compound & symmetry & case & theory & result \\
\hline
Bi$_{3}$O$_{2}$S$_{3}$ & I4/mmm & Cd$_\text{i}$ defect & the study of a defect (r2SCAN+rVV10, against HSE06's band edges) & defect formation energy E$_{f}$ (E$_{F}$ at midgap, most favorable chemical potentials) 2.01 eV; midgap interstitial formation energy E$_{form}$ relative to the elemental phase 0.84 eV \\
MnFeTe2 & P-4m2 & (001) surface, ending in Te over MnFe & r2SCAN+rVV10 & surface energy per unit area 0.2 J m⁻² \\
V$_{5}$Cr & P6$_{3}$/mmc & - & HSE12s & calculated band gap 0.0 eV \\
P$\bar{3}$m1 Pr$_{2}$O$_{3}$(0001)/F$\bar{4}$3m ZnSe(111)A & - & - & r2SCAN+rVV10 & work per unit area to separate the interface into two free surfaces 1.33 J m⁻²; closest atomic contact across the interface 2.01 Å; interface dipole -0.899 eV \\
ordered Mg$_{0.5}$Cd$_{0.5}$Te$_{0.5}$Se$_{0.5}$ & I2$_{1}$2$_{1}$2$_{1}$ & - & r2SCAN+SOC & intrinsic Seebeck coefficient at 900 K -630 μV K⁻¹ \\
TaMnPt$_{2}$ & I4/mmm & - & PET-OMat-S (machine-learned potential) & modulus of rigidity (Hill average) 107.8 GPa; modulus of elasticity (Hill average) 273.9 GPa; C11 269.4 GPa; C12 147.9 GPa; C13 152.4 GPa; C33 372.1 GPa \\
BaO & P63/mmc & - & r2SCAN+rVV10 & Ba phonon band center 101 1/cm; O phonon band center 255 1/cm \\
A15 Ta & - & - & DFT (r2SCAN) & average net Bader charge per Ta atom 0.00 e \\